DFT results

We ran r2SCAN+U+rVV10 shifted to the HSE06 gap on monoclinic Mn3Pb2O8 (C2/m) and found that its calculated absorption onset relative to the band gap is 0.24 eV, its direct absorption onset at α = 10 μm⁻¹ is 2.76 eV, its α_direct at λ = 589 nm is 0.00 per μm and its ideal solar cell efficiency for a 0.5 μm thick absorber with direct absorption only is 13.8 %.
We ran r2SCAN+rVV10 shifted to the HSE06 gap on Rb5PtO2Se (P4/mmm) and found that its calculated absorption onset relative to the band gap is 1.05 eV, its direct absorption onset at α = 10 μm⁻¹ is 2.73 eV, its α_direct at λ = 589 nm is 0.028 per μm and its ideal solar cell efficiency for a 0.5 μm thick absorber with direct absorption only is 4.5 %.
When rhombohedral MnHgAg2Cl6 (R3) is calculated with r2SCAN+U+rVV10 shifted to the HSE06 gap, the calculated absorption onset relative to the band gap is 0.32 eV, the direct absorption onset at α = 10 μm⁻¹ is 3.40 eV, the α_direct at λ = 589 nm is 0.00 per μm and the ideal solar cell efficiency for a 0.5 μm thick absorber with direct absorption only is 6.9 %.
We ran r2SCAN+rVV10 shifted to the HSE06 gap on orthorhombic Ag2SrGeSe4 (I222) and found that its calculated absorption onset relative to the band gap is 1.22 eV, its direct absorption onset at α = 10 μm⁻¹ is 2.79 eV, its α_direct at λ = 589 nm is 1.4 per μm and its ideal solar cell efficiency for a 0.5 μm thick absorber with direct absorption only is 10.2 %.
When Na2InGaTe4 (I-4) is calculated with r2SCAN+rVV10 shifted to the HSE06 gap, the calculated absorption onset relative to the band gap is 0.15 eV, the direct absorption onset at α = 10 μm⁻¹ is 2.96 eV, the α_direct at λ = 589 nm is 0.00 per μm and the ideal solar cell efficiency for a 0.5 μm thick absorber with direct absorption only is 14.4 %.
We ran r2SCAN shifted to the HSE06 gap on tetragonal Cu2NaAsSe4 (I-42m) and found that its calculated absorption onset relative to the band gap is 0.07 eV, its direct absorption onset at α = 10 μm⁻¹ is 1.61 eV, its α_direct at λ = 589 nm is 52 per μm and its ideal solar cell efficiency for a 0.5 μm thick absorber with direct absorption only is 30.7 %.
When orthorhombic SnGe2Se2S (Cmc2_1) is calculated with r2SCAN+rVV10 shifted to the HSE06 gap, the calculated absorption onset relative to the band gap is 0.38 eV, the direct absorption onset at α = 10 μm⁻¹ is 2.42 eV, the α_direct at λ = 589 nm is 1.9 per μm and the ideal solar cell efficiency for a 0.5 μm thick absorber with direct absorption only is 16.5 %.
We ran r2SCAN+U shifted to the HSE06 gap on monoclinic RuCrAcO6 (C2) and found that its calculated absorption onset relative to the band gap is 0.21 eV, its direct absorption onset at α = 10 μm⁻¹ is 2.34 eV, its α_direct at λ = 589 nm is 0.00 per μm and its ideal solar cell efficiency for a 0.5 μm thick absorber with direct absorption only is 14.5 %.